Computed values

r2SCAN meta-GGA gives FeHfMnNb [F-43m] a Hf 5d PDOS per atom integrated over occupied states of 3.1, an occupied Hf 5d band centre relative to E_F of -2.52 eV, a Nb 4d PDOS per atom integrated over occupied states of 4.3, an occupied Nb 4d band centre relative to E_F of -2.60 eV, a Mn 3d PDOS per atom integrated over occupied states of 6.0 and an occupied Mn 3d band centre relative to E_F of -1.58 eV.
r2SCAN meta-GGA gives Ir2PdV [Amm2] a V 3d PDOS per atom integrated over occupied states of 3.8, an occupied V 3d band centre relative to E_F of -2.51 eV, an Ir 5d PDOS per atom integrated over occupied states of 7.9, an occupied Ir 5d band centre relative to E_F of -3.70 eV, a Pd 4d PDOS per atom integrated over occupied states of 9.1 and an occupied Pd 4d band centre relative to E_F of -4.04 eV.
r2SCAN meta-GGA predicts that CsTlTiF6 [P312] has a Ti 3d PDOS per atom integrated over occupied states of 1.7, a normalized first moment of the occupied Ti 3d projected density of states about the VBM of -3.63 eV, a F 2p PDOS per atom integrated over occupied states of 5.6 and a normalized first moment of the occupied F 2p projected density of states about the VBM of -2.46 eV.
r2SCAN meta-GGA predicts that Ba3IrO9RuZn [P-3m1] has a Ba 5p PDOS per atom integrated over occupied states of 5.9, a normalized first moment of the occupied Ba 5p projected density of states about the VBM of -12.04 eV, a Zn 3d PDOS per atom integrated over occupied states of 9.9, a normalized first moment of the occupied Zn 3d projected density of states about the VBM of -5.89 eV, a Ru 4d PDOS per atom integrated over occupied states of 5.6 and a normalized first moment of the occupied Ru 4d projected density of states about the VBM of -4.92 eV.